formula & symmetry & case & functional & remark & result \\
\hline
tristrontium tungstate (Sr$_3$WO$_6$) & #148 & point defect v$_{O}$, at (0.03, 0.18, 0.41), Wyckoff 18f, defect E$_{form}$ minimized over allowed chemical potentials & r2SCAN with HSE06 band edges & further charges may be stable & formation energy at the VBM for charge state +2 -5.09 eV; formation energy at the VBM for charge state +1 -1.75 eV; formation energy at the VBM for charge state 0 2.32 eV \\
Ca$_2$Pt$_3$RhSb$_4$ & #115 & - & r²SCAN & - & Fermi-level density of states g(E$_F$) in the presence of SOC 0.58 per eV per atom \\
CTe2 & Pa-3 & at 2 GPa & HISS & - & calculated bandgap energy 1.4 eV \\
AsCuNaO$_4$ & #14 & - & r²SCAN & - & elastic stiffness C46 3.0 GPa \\
monoclinic Sr2CoWO6 & No. 14 & at a temperature of 600 K & r2SCAN+U & - & upper cut-off frequency enclosing 50% of the integrated spectral thermal conductivity κ(ω) 60 1/cm; upper cut-off frequency enclosing 90% of the integrated spectral thermal conductivity κ(ω) 366 1/cm \\
AgCaSbTe$_3$ & #11 & - & r2SCAN+rVV10 & - & electron mass parallel to the b-axis 0.14 m_0; electron effective mass m$_e$* at 3° from a 0.34 m_0; electron m* at 3° relative to the a–b plane normal 3.3 m_0 \\
MgCdZnSe3 & P63mc & at 1.5 GPa & GLLB-SC & - & directional harmonic mean hole mass ⟨1/m$_h$*⟩⁻¹ 0.536 m_0 \\
AgGaO$_4$Zn$_2$ & #121 & p-type carriers & r2SCAN with spin–orbit coupling & The undoped crystal's own electrons and holes change the coefficient by 10 μV/K or more up to 10¹⁹ per cm³ at 600 K and up to 10²⁰ at 900 K, and the second set's often at heavier doping and lower temperature too. Those values, of which some even have their sign reversed, hang on the gap, and on giving electrons and holes the same relaxation time. r2SCAN usually makes a gap too narrow. HSE06 gives these bands a gap of 1.60 eV & Seebeck coefficient α for a doping density of 1e+18/cm³ at 300 K 750 μV/K; Seebeck coefficient α for a doping density of 1e+19/cm³ at 300 K 554 μV/K; Seebeck coefficient α for a doping density of 1e+20/cm³ at 300 K 358 μV/K; Seebeck coefficient α for a doping density of 1e+21/cm³ at 300 K 179 μV/K \\
CoNiAlSi2 & P2/m & 1 + 1 superlattice & PBEsol+DMFT & - & maximum PM-phase persistent d-shell moment 0.055 μ_B; largest instantaneous d-shell magnetic moment 1.288 μ_B; mass enhancement factor 1.139 \\
BMoTi & #63 & - & r²SCAN & - & E$_{form}$ -0.6 eV per atom \\
CoLaN$_3$(100) & #2 & 12.1 Å slab & r²SCAN & - & surface energy per unit area 0.7 J/m² \\
BiBrCl4 & C2/c & - & r2SCAN+rVV10 & - & distance to the convex hull 56 meV/atom; energy of cohesion 2.35 eV per atom; ρ 3.72 g/cm^3; E$_{form}$ (SOC) -0.736 eV per atom \\
P3121 Te(10-10) on I4/mmm Dy2O2Te(103) & - & - & r2SCAN+rVV10 with HSE06 band edges & 4f levels left out & VBM of Te relative to Dy$_2$O$_2$Te 0.302 eV; CBM of Te relative to Dy$_2$O$_2$Te -0.954 eV \\
Ta3WSi2 & Fmm2 & (130) surface & r²SCAN & - & work function φ 4.4 eV \\
IrPd$_3$Y$_2$ & #166 & 12 GPa & HISS & - & calculated bandgap energy 0.0 eV \\
SrMgIrGe2 & I-4m2 & - & r²SCAN & - & N(E$_F$) 0.62 per eV per atom \\
CaLa$_2$PdPt$_2$Sn$_3$ & #38 & - & r²SCAN & - & Fermi-level density of states g(E$_F$) in the presence of SOC 0.36 per eV per atom \\
CrPSSe$_3$ & #12 & calculated at 600 K & r2SCAN+rVV10 & - & force from third-order IFCs as % of that from second-order IFCs at classical thermal displacements 24; percentage contribution of four-phonon processes to the scattering of heat-carrying phonons 16; Wigner coherence term as a percentage of total κ$_L$ 6 \\
Cs$_2$IN$_3$ & #127 & - & PBEsol & - & elastic constant C$_{33}$ 23.92 GPa; elastic constant C$_{44}$ 8.35 GPa; ν$_{VRH}$ 0.263; longitudinal sound speed in the polycrystalline material 2.522 km/s; polycrystalline transverse sound velocity 1.429 km/s; elastic-constant Debye temperature T$_D$ 153.8 K \\
FeTaBC glass (atomic ratio Fe:Ta:B:C = 67:5:22:6) & - & - & r²SCAN & a learned potential made the glass & mass density 8.002 g/cm^3; formation energy per atom (E$_{form}$) 0.024 eV per atom \\
NiRh2F11 & Iba2 & - & r2SCAN+U+rVV10 & - & in-plane electron effective mass 7.5 m_0; electron DOS effective mass 8.6 m_0; effective density of states in the conduction band at 300 K 6.3e+20 cm^-3; ΔE to next CB (same spin) 0.00 eV; energy of the opposite-spin conduction band minimum above the CBM 1.90 eV; effective mass of holes 13 m_0 \\
N$_{10}$Si$_7$Sn & #7 & - & HSE06 & - & calculated E$_g$ (direct) 4.14 eV; calculated SOC-corrected band gap 3.72 eV; calculated direct gap E$_g$,dir with spin-orbit coupling included 4.10 eV \\
In$_4$Mn$_4$S$_5$Se$_5$ & #8 & - & r2SCAN+rVV10 & - & bulk/shear modulus ratio 2.30; longitudinal sound velocity v$_L$ 3.61 km/s; sound velocity v$_T$ (shear mode) 1.89 km/s; mean sound velocity v$_m$ 2.12 km/s; θ$_D$ 220 K; minimum phonon thermal conductivity 0.50 W/m·K \\
C16H12N2O8 & P-1 & Cl on O's site, site 2i at 0.31 0.17 0.72, in equilibrium with the phases into which the crystal would decompose & r2SCAN+rVV10 with HSE06 band edges & - & formation energy at the VBM for charge state +1 -0.14 eV; formation energy at the VBM for charge state 0 0.88 eV; formation energy at the VBM for charge state -1 3.99 eV \\
YMn6Sn6 (Y166) & P6/mmm, no. 191 & - & r²SCAN & - & mean atoms-in-molecules (AIM) charge on Y 1.57 e; mean atoms-in-molecules (AIM) charge on Mn 0.31 e; mean atoms-in-molecules (AIM) charge on Sn -0.57 e \\
Ba$_2$Fe$_2$LiN$_3$ & #15 & - & r²SCAN & - & rms displacement of Li along the a axis at 298 K 0.126 Å; rms vibrational amplitude of Li in the b direction at 298 K 0.131 Å; rms vibrational amplitude of lithium in the c direction at 298 K 0.118 Å; rms displacement of Ba along the a axis at 298 K 0.096 Å; rms vibrational amplitude of Ba in the b direction at 298 K 0.090 Å; rms vibrational amplitude of barium in the c direction at 298 K 0.098 Å \\
CoO$_6$TeTi & #163 & - & r2SCAN+U shifted to the HSE06 gap & - & E$_{onset}$ (direct absorption, α = 1/μm) 3.71 eV; calculated absorption threshold measured from the band-gap energy 0.24 eV; E$_{onset}$ (direct absorption, α = 10/μm) 3.80 eV; direct optical absorption coefficient α at λ = 589 nm 0.00 per μm; ideal PCE at 0.5 μm absorber thickness (direct transitions only) 0.6 % \\
BiCrO$_6$Po & #163 & - & r2SCAN shifted to the HSE06 gap & - & n(E ⊥ c) at 589 nm 3.24; n (E ∥ c, λ = 589 nm) 2.86 \\
lanthanum calcium oxyborate (Ca$_4$LaO(BO$_3$)$_3$) & #8 & p-type carriers & r2SCAN with spin–orbit coupling & - & Seebeck coefficient α for a doping density of 1e+18/cm³ at 900 K 749 μV/K; Seebeck coefficient α for a doping density of 1e+19/cm³ at 900 K 550 μV/K; Seebeck coefficient α for a doping density of 1e+20/cm³ at 900 K 353 μV/K; Seebeck coefficient α for a doping density of 1e+21/cm³ at 900 K 161 μV/K \\
BaCa$_4$Co$_2$N$_4$ & #130 & - & r²SCAN & - & distance to the convex hull 0.0 meV/atom; energy of cohesion 4.36 eV per atom; ρ 3.74 g/cm^3 \\
LuPo$_6$Rb$_3$Sc$_2$ & #12 & - & HSE06 & - & mean nearest-neighbour (NN) distance of scandium for a coordination number of 6 3.055 Å; mean nearest-neighbour (NN) distance of lutetium for a coordination number of 6 3.133 Å \\
GeNi$_9$Sn$_2$ & #123 & - & r²SCAN & - & spontaneous magnetization 0.034 T; spin polarisation at the Fermi level -54 % \\